First-principles data

Crystal & Space group & Method & Result \\
\hline
strontium fluorosilicate (SrSiF$_{6}$) & R$\bar{3}$, no. 148 & r2SCAN meta-GGA & cell volume (hexagonal axes) 277.7 Å³; number of formula units Z 3 \\
RhCuAl$_{4}$ & P4/mmm, no. 123 & PET-OMat-S (machine-learned potential) & cell volume (Z = 1) 100.4 Å³ \\
stishovite (SiO2) & P42/mnm & SevenNet-0 (machine-learned potential) & cell volume 48.21 Å³; number of formula units Z 2 \\
MgWB4 & Immm & r2SCAN meta-GGA & cell volume (Z = 2) 105.4 Å³ \\
D022 Pd$_{3}$Tl & - & r2SCAN meta-GGA & cell volume 132.2 Å³; number of formula units Z 2 \\
PtSSe & P6$_{3}$mc, no. 186 & optB88-vdW & cell volume (6 atoms) 121.6 Å³ \\
AlB2-type calcium disilicide & - & PBEsol+U & cell volume 59.25 Å³; number of atoms in the cell 3 \\
iron trialuminide (FeAl$_{3}$) & P4$_{2}$/mnm, no. 136 & DFT (PBEsol) & cell volume (16 atoms) 243.9 Å³; volume per atom 15.24 Å³ \\
Cd2Sn2BiAs3 & C2 & r2SCAN meta-GGA & cell volume 488.5 Å³; number of formula units Z 2 \\
PbZn$_{2}$O$_{3}$ & Immm, no. 71 & r2SCAN meta-GGA & cell volume 151.7 Å³; number of atoms in the cell 12; volume per atom 12.64 Å³ \\
TaNbTe & P4mm, no. 99 & vdW-DF-cx & cell volume 128.7 Å³; number of atoms in the cell 6 \\
PbZnS$_{2}$ & R3m, no. 160 & optB88-vdW & cell volume (hexagonal axes, 12 atoms) 326.4 Å³; volume per atom 27.20 Å³ \\
kesterite CuAgZnSnS$_{4}$ & - & DFT-LDA & cell volume (16 atoms) 323.5 Å³; volume per atom 20.22 Å³ \\
ordered SnS$_{1.5}$Se$_{0.5}$ & P$\bar{1}$, no. 2 & r2SCAN+D3(BJ) & cell volume (12 atoms) 290.1 Å³ \\
SnVSe4 & Pc & MACE-MPA-0 (machine-learned potential) & cell volume (12 atoms) 283.2 Å³ \\
In$_{6}$NbSbTe$_{4}$ & C2/m, no. 12 & DFT (PBEsol) & cell volume 660.6 Å³; number of formula units Z 2 \\
Ta$_{7}$NbC$_{4}$ & Pm, no. 6 & HSEsol & cell volume 162.1 Å³; number of formula units Z 1 \\
Ga$_{2}$Te & R$\bar{3}$m, no. 166 & r2SCAN+rVV10 & cell volume (hexagonal axes, 90 atoms) 2590 Å³ \\
Au$_{18}$Al$_{17}$PS$_{36}$ & P$\bar{3}$m1, no. 164 & B3LYP & cell volume (72 atoms) 1471 Å³ \\
Sr2Au & P-3m1 & SevenNet-l3i5 (machine-learned potential) & cell volume (Z = 1) 132.9 Å³ \\
Pb$_{3}$GeS$_{4}$ & R$\bar{3}$m, no. 166 & PET-MAD-S 1.6 (machine-learned potential) & cell volume (hexagonal axes) 600.6 Å³; number of formula units Z 3 \\
fluorite-type niobium dihydride & - & PET-OMat-S (machine-learned potential) & cell volume 96.03 Å³; number of formula units Z 4 \\
Zn$_{3}$SeTe$_{2}$ & P$\bar{3}$m1, no. 164 & MACE-MPA-0 (machine-learned potential) & cell volume (Z = 1) 133.7 Å³ \\
barium cyanamide (BaCN$_{2}$) & R$\bar{3}$m, no. 166 & r2SCAN+rVV10 & cell volume (hexagonal axes, 12 atoms) 242.0 Å³; volume per atom 20.17 Å³ \\